Calculated properties

Task: estimate the r2SCAN result for SrLa₅F₁₇ in P1.
Answer: powder d 0.16 pm/V, largest d with pump and harmonic polarised alike 0.26 pm/V and Miller ratio 0.037 pm/V

Task: estimate the r2SCAN result for Mg2TeS in P3m1.
Answer: powder d 1.68 pm/V, largest d with pump and harmonic polarised alike 2.23 pm/V and Miller ratio 0.039 pm/V

Q: What does r2SCAN give for LaGaSe₂ in Cm?
A: The powder d is 37.0 pm/V, the largest d with pump and harmonic polarised alike is 54.5 pm/V and the Miller ratio is 0.032 pm/V.

Task: estimate the r2SCAN result for TmAgTe₂ in P4̄2₁m.
Answer: powder d 2.75 pm/V, largest d with pump and harmonic polarised alike 3.76 pm/V and Miller ratio 0.004 pm/V

Task: estimate the r2SCAN result for BaZrGe3O9 in P-6c2.
Answer: powder d 0.02 pm/V, largest d with pump and harmonic polarised alike 0.03 pm/V and Miller ratio 0.002 pm/V

Task: estimate the r2SCAN result for InBF4 in Pmn21.
Answer: powder d 0.80 pm/V, largest d with pump and harmonic polarised alike 1.13 pm/V and Miller ratio 0.313 pm/V

Q: What does r2SCAN give for TiPtSi in F4̄3m?
A: The powder d is 23.9 pm/V, the largest d with pump and harmonic polarised alike is 32.7 pm/V, the refractive index is 4.033 and the Miller ratio is 0.007 pm/V.

Task: estimate the r2SCAN result for CHKN₂ in P2₁2₁2₁.
Answer: powder d 0.18 pm/V, largest d with pump and harmonic polarised alike 0.24 pm/V and Miller ratio 0.049 pm/V

Task: estimate the r2SCAN result for BaMo₂O₅(SeO₃)₂ in Cmc2₁.
Answer: powder d 4.56 pm/V, largest d with pump and harmonic polarised alike 10.7 pm/V and Miller ratio 0.225 pm/V

Q: What does r2SCAN give for MgHgTe2 in P-4m2?
A: The powder d is 73.4 pm/V, the largest d with pump and harmonic polarised alike is 100 pm/V and the Miller ratio is 0.222 pm/V.

Q: What does r2SCAN give for Y₃Bi₅O₁₂ in I4̄3m?
A: The powder d is 3.23 pm/V, the largest d with pump and harmonic polarised alike is 4.41 pm/V, the refractive index is 2.205 and the Miller ratio is 0.056 pm/V.

Q: What does r2SCAN give for ordered Sr₀.₅Ca₀.₅HfO₃ in Pmc2₁?
A: The powder d is 0.17 pm/V, the largest d with pump and harmonic polarised alike is 0.30 pm/V and the Miller ratio is 0.006 pm/V.